First-principles data

Formula & Symmetry & System & Theory & Remark & Result \\
\hline
ordered Cd$_{0.25}$Zn$_{0.75}$S & Pmm2 & - & PBEsol & - & frequency of the lowest Γ-point optical mode (negative values denote imaginary frequencies) 56.88 cm-1; direction-averaged lattice contribution to the thermal conductivity at 300 K 13.93 W/mK; direction-averaged lattice contribution to the thermal conductivity at 300 K with every element isotopically pure 14.85 W/mK \\
Br$_{5}$GeIn$_{2}$Li & Cmc2$_{1}$ & - & r2SCAN+rVV10 & - & energy above hull (E$_{hull}$) 117 meV/atom; energy of cohesion 2.92 eV atom⁻¹; mass density 4.45 g/cc \\
Ba$_{3}$Bi$_{2}$ & R-3c & - & r2SCAN+rVV10 & - & nearest-neighbour Ba–Bi distance 3.48 Å \\
monolayer GeS on IrO2(110) & - & - & r2SCAN+rVV10 & the sheet didn't stay whole & rigid work of separation 2.914 J/m^2; monolayer–substrate separation 1.345 Å; contact work function 5.982 eV; change in E$_{vac}$ after adding the 2D layer -1.240 eV \\
Ge2TeSe & Pmc21 & electrons & r2SCAN + SOC & The undoped crystal's own electrons and holes change the coefficient by 10 μV/K or more up to 10¹⁹ per cm³ at 600 K and up to 10²⁰ at 900 K, and the second set's often at heavier doping and lower temperature too. Those values, of which some even have their sign reversed, hang on the gap, and on giving electrons and holes the same relaxation time. r2SCAN usually makes a gap too narrow. HSE06 gives these bands a gap of 0.36 eV & Seebeck coefficient S at T = 600 K and doping concentration 1e+19 cm⁻³ -236 μV/K; Seebeck coefficient S at T = 600 K and doping concentration 1e+20 cm⁻³ -171 μV/K; Seebeck coefficient S at T = 600 K and doping concentration 1e+21 cm⁻³ -68 μV/K \\
Pb$_{2}$S$_{3}$Sn & Pmmn & (010) surface plane, film 6.2 angstroms in thickness & BLYP & doubtful: it includes the strain energy of another functional's geometry & specific surface energy 0.31 J/m^2 \\
AgBiCa & P6$_{3}$/mmc & conduction electrons & r2SCAN + SOC & The undoped crystal's own electrons and holes change the coefficient by 10 μV/K or more up to 10²⁰ per cm³ at 300 K, up to 10²¹ at 600 K and up to 10²¹ at 900 K, and the second set's often at heavier doping and lower temperature too. Those values hang on the overlap, and on giving electrons and holes the same relaxation time. r2SCAN can close a real gap. HSE06 gives these bands no gap & Seebeck coefficient S at T = 600 K and doping concentration 1e+18 cm⁻³ -60 μV/K; Seebeck coefficient S at T = 600 K and doping concentration 1e+19 cm⁻³ -61 μV/K; Seebeck coefficient S at T = 600 K and doping concentration 1e+20 cm⁻³ -65 μV/K; Seebeck coefficient S at T = 600 K and doping concentration 1e+21 cm⁻³ -58 μV/K \\
CS$_{2}$ & I-42d & - & HSE06 & - & volume per atom 15.5 Å^3/atom \\